Simulation summary

| Crystal | Symmetry | Method | Result |
|---|---|---|---|
| RaLaCoIrO6 | P1 | r2SCAN+U | unit cell volume 131.3 Å³; number of formula units Z 1 |
| Be2CdPbSe4 | I-4 | hybrid DFT (HSE06) | unit cell volume (Z = 2) 381.2 Å³ |
| Cu2O (cuprous oxide) | Pn-3m | r2SCAN+U | unit cell volume 77.64 Å³; number of atoms in the cell 6 |
| RbAlF4 | P4/mbm | DFT (PBEsol) | unit cell volume 165.1 Å³; number of formula units Z 2 |
| WOs3B8 | P6_3/mmc | DFT (r2SCAN) | unit cell volume (Z = 2) 217.9 Å³ |
| IrRhPd | P-3m1 | DFT (PBEsol) | unit cell volume (Z = 2) 84.12 Å³; volume per atom 14.02 Å³ |
| ZrZn2Ga | P4/mmm | DFT (r2SCAN) | unit cell volume 65.56 Å³; number of formula units Z 1 |
| Hf3Ni2Si3 | Cmcm | MACE-MPA-0 (machine-learned potential) | unit cell volume (32 atoms) 488.5 Å³ |
| LaRhSi3 | I4mm | r2SCAN-L | unit cell volume (10 atoms) 181.0 Å³ |
| MgBe2Cl6 | Pbcn | hybrid DFT (HSE06) | unit cell volume 789.5 Å³; number of formula units Z 4 |
| Cu4BrCl3 | P-43m | r2SCAN+rVV10 | unit cell volume 157.1 Å³; number of formula units Z 1 |
| C13H12N2O2 | Cc | r2SCAN+rVV10 | unit cell volume 1096 Å³; number of formula units Z 4; volume per atom 9.450 Å³ |
| Ag7Ge | Fm-3m | DFT (r2SCAN) | unit cell volume 554.2 Å³; number of atoms in the cell 32 |
| Eu2AtBr3 | P63mc | r2SCAN+rVV10 | unit cell volume 452.8 Å³; number of formula units Z 2; volume per atom 37.73 Å³ |
| Zn2CoTeO6 | C2/c | r2SCAN+U | unit cell volume 1355 Å³; number of atoms in the cell 120 |
| Hg2MgSSe2 | P-3m1 | DFT-LDA | unit cell volume 124.3 Å³; number of formula units Z 1; volume per atom 20.72 Å³ |